When MgSrBaAsP (No. 36) is calculated with r2SCAN+rVV10, the EFG V_zz (As) is -5.10 ×10²¹ V/m², the EFG asymmetry (As) is 0.23, the unsigned quadrupole coupling constant (QCC) of As is 38.3 MHz, the max. NQR freq. (As) is 19.3 MHz, the EFG V_zz (P) is 3.58 ×10²¹ V/m² and the EFG asymmetry (P) is 0.57.
When PtPd2V2 (No. 65) is calculated with DFT-r2SCAN, the EFG V_zz (V) is 1.15 ×10²¹ V/m², the EFG asymmetry (V) is 0.03, the unsigned quadrupole coupling constant (QCC) of V is 1.45 MHz, the max. NQR freq. (V) is 0.310 MHz, the EFG V_zz (Pd) is 5.54 ×10²¹ V/m² and the EFG asymmetry (Pd) is 0.35.
When free carriers (electrons) in Au2SrBa4O8 (No. 139) is calculated with r2SCAN with spin–orbit coupling, the maximum S²σ/τ at 300 K is 5.1 ×10¹⁰ W/(m K² s), the maximum S²σ/τ at 600 K is 14 ×10¹⁰ W/(m K² s) and the maximum S²σ/τ at 900 K is 24 ×10¹⁰ W/(m K² s).
We ran r2SCAN shifted to the HSE06 gap on UCuKS4 (No. 2) and found that its static refractive index n(0) is 2.88, its electronic contribution to the dielectric constant is 8.30, its refractive index n (λ = 589 nm) is 3.35, its double refraction at long wavelengths is 0.725, its optical anisotropy Δn (589 nm) is 0.956 and its photon energy at which the direct absorption coefficient reaches 1 μm⁻¹ is 1.53 eV.
When Rh2SrP2 (No. 139) is calculated with DFT-r2SCAN, the G is 41.0 GPa, the modulus of elasticity is 108 GPa, the Poisson's coefficient ν is 0.31, the mass per unit volume is 6.40 g/cm^3, the B is 89.9 GPa and the universal elastic anisotropy (A_U) is 1.9.
We ran DFT-r2SCAN on Pt4BaSi4 (No. 87) and found that its Im ε_inter at ħω = 3 eV is 17 and its Im ε_inter at ħω = 5 eV is 7.9.
We ran TPSS on SrLaGaO4 (strontium lanthanum gallate) (No. 107) and found that its heat of formation is -2.81 eV/atom.
We ran r2SCAN+U on CoZnMg30O32 (No. 123) and found that its EFG V_zz (Zn) is -0.33 ×10²¹ V/m², its EFG asymmetry (Zn) is 0.16, its unsigned quadrupole coupling constant (QCC) of Zn is 0.981 MHz, its max. NQR freq. (Zn) is 0.293 MHz, its EFG V_zz (Co) is 10.6 ×10²¹ V/m² and its EFG asymmetry (Co) is 0.12.
We ran HSE06 with spin–orbit coupling on holes in CsICl2 (cesium dichloroiodide) (No. 166) and found that its maximum S²σ/τ at 300 K is 18 ×10¹⁰ W/(m K² s), its maximum S²σ/τ at 600 K is 31 ×10¹⁰ W/(m K² s) and its maximum S²σ/τ at 900 K is 37 ×10¹⁰ W/(m K² s).
When substitutional Pt on the Ag site (PtAg) in CuAgAsO4 (No. 82) (1-in-4 replacement) is calculated with r2SCAN+rVV10, the energy of substitution is 1.44 eV.
We ran r2SCAN+rVV10 on PuAgBr4 (No. 12) and found that its electron density-of-states effective mass is 22 m_0, its N_C (300 K) is 2.6e+21 per cm³, its splitting between the lowest CB and the next like-spin CB is 0.12 eV, its m*_DOS,h is 28 m_0, its 300 K effective density of valence-band states N_V is 3.7e+21 per cm³ and its energy offset ΔE to the next same-spin valence band is 0.07 eV.
When the (111) surface of antifluorite Li2Se (Fm-3m) (ending in Li over Se, from the bulk band edges) is calculated with DFT-r2SCAN, the surface electron affinity is 1.23 eV.